First-principles data

formula; symmetry; system; theory; result
K2Li2SeTe; P4mm, no. 99; +2.4% [110] uniaxial strain, lateral dimensions fixed; DFT (LDA); "lowest optical phonon at the zone centre (negative if imaginary) 80.32 cm⁻¹; mean electronic relative permittivity 4.448; long-wavelength refractive index (mean over directions) 2.109"
Cr4Pd; Fmmm, no. 69; -; DFT (r2SCAN); lowest optical phonon at the zone centre (negative if imaginary) -85.47 cm⁻¹
SrPbCdO2Br2; Cm, no. 8; -; HSEsol; lowest optical phonon at the zone centre (negative if imaginary) 60.14 cm⁻¹
AlGa2NAs2; Imm2, no. 44; [100] axis strained uniaxially by +1.5%; DFT-PBEsol; lowest optical phonon at the zone centre (negative if imaginary) 64.61 cm⁻¹